r2SCAN predicts that Zn₅MgS₄Se₂ in P3m1, #156 (at the lattice parameters of CdZn₅S₄Se₂) has a mean distance to the closest neighbouring atom of 2.373 Å and an average nearest-neighbor distance at the 4-coordinate Mg site of 2.471 Å.